Simulation summary

1. FeCo2Ni9 (P4/mmm): SevenNet-0 (machine-learned potential) cell volume per atom 10.9 Å3/atom
2. Co3AgNi4 (P4/mmm): MACE-MPA-0 (machine-learned potential) cell volume per atom 11.8 Å3/atom
3. ScCuSe2 (P2/m, #10), point defect Sb_Se (next to 2 Cu and 3 Sc), sublattice concentration 1/16: MACE-MPA-0 (machine-learned potential) substitution energy E_sub 2.01 eV
4. La2NiN3 (Immm, #71): r2SCAN mean imaginary part of the interband dielectric function from 800 to 2500 nm 7.2